Calculated properties

With r2SCAN + SOC, we obtain for n-type conduction in LaMg<sub>3</sub>Sb<sub>3</sub> in R-3 (remark: The undoped crystal's own electrons and holes change the coefficient by 10 μV/K or more up to 10¹⁸ per cm³ at 900 K, and the second set's often at heavier doping and lower temperature too. Those values hang on the gap, and on giving electrons and holes the same relaxation time. r2SCAN usually makes a gap too narrow. HSE06 gives these bands a gap of 0.97 eV) a Seebeck coefficient at 600 K (doping 1e+18 per cm³) of -685 μV/K, a Seebeck coefficient at 600 K (doping 1e+19 per cm³) of -487 μV/K, a Seebeck coefficient at 600 K (doping 1e+20 per cm³) of -289 μV/K and a Seebeck coefficient at 600 K (doping 1e+21 per cm³) of -98 μV/K.

With PBEsol, we obtain for a MoTi(100) slab in Pmmn (11.1 Å thick layer) a work function of 4.50 eV.

Calculations on Hf<sub>3</sub>In<sub>2</sub>Ti<sub>3</sub> in Pmmm with r2SCAN yield a net moment of 0.09 μB per atom.

With r2SCAN, we obtain for Al<sub>3</sub>Ba<sub>2</sub>MgSn<sub>4</sub> in P-4m2 a states at the Fermi level of 0.28 per eV per atom.

With r2SCAN+rVV10, we obtain for SrAl2Cl8 in I41/acd an electrons per atom (filled shells, Al 3p) of 1.5, an electrons per atom (filled shells, Cl 3p) of 5.5 and a band centre from the valence band top (filled shells, Cl 3p) of -1.20 eV.

With r2SCAN, we obtain for As<sub>2</sub>Mn<sub>4</sub>Sc in P4<sub>2</sub>/mnm a volume of 15.4 Å³ per atom.

With r2SCAN + SOC, we obtain for Mn<sub>2</sub>NiSb<sub>6</sub> in P-31m a magnetic anisotropy constant of -0.40 MJ/m³ and a magnetic anisotropy energy of -0.26 meV per magnetic atom.

Calculations on chalcopyrite silver indium disulfide in I-42d (+2% uniaxial deformation along [100], cell otherwise fixed) with HSE06 yield a calculated smallest direct gap of 1.500 eV, an energy relative to the unstrained cell of 2.108 meV/atom and a uniaxial stress, positive in tension of 1.344 GPa. Experiment gives unstrained AgInS2 (chalcopyrite, I-42d) a band gap of 1.87 eV (direct).

With r2SCAN, we obtain for an Al<sub>5</sub>BaPt<sub>2</sub>(100) slab in Immm a work function of 3.81 eV.

Calculations on Ge<sub>4</sub>Hf<sub>4</sub>MoTaZr<sub>2</sub> in I4mm with r2SCAN yield a calculated band gap of 0.00 eV.

With r2SCAN, we obtain for Al<sub>2</sub>NiPd<sub>3</sub>Zr<sub>2</sub> in P3m1 a bulk modulus of 158 GPa.

With r2SCAN, we obtain for Pt5CdAs in P4/mmm (remark: metallic, and in good metals electrons carry most of the heat) a bulk over shear modulus of 3.20, a longitudinal sound speed of 4.15 km/s, a transverse sound speed of 1.95 km/s, a mean sound speed of 2.19 km/s, a Debye temperature of 257 K and a minimum lattice thermal conductivity of 0.69 W/(m K).

With r2SCAN, we obtain for Be<sub>2</sub>Ta in P6/mmm (cell parameters taken from Be<sub>2</sub>Zr) a resistivity times mean free path, ρλ (in the basal plane) of 19.31 10⁻¹⁶ Ω m² and a resistivity times mean free path, ρλ (along c) of 7.792 10⁻¹⁶ Ω m².

With r2SCAN, we obtain for Fe6RhIr in P4/mmm a unscreened plasma energy of free electrons of 5.27 eV, a lowest plasmon of 15.69 eV, a plasmonic quality −ε1/ε2 at 633 nm of 0.19, a sunlight absorbed by an opaque piece of 38 %, a daylight through a 10 nm film of 21 % and a width of hyperbolic range of 0.00 eV.

Calculations on Ag<sub>4</sub>Mn<sub>3</sub>O<sub>8</sub> in R32 with r2SCAN+U yield a largest atomic moment of 2.67 μB, a magnetisation of 0.59 T and a lead of parallel spins over the best other order of 5 meV per magnetic atom.

Calculations on BiBr<sub>2</sub>LaO<sub>2</sub> in P4mm with PBEsol yield a mean electron mass of 0.25 electron masses.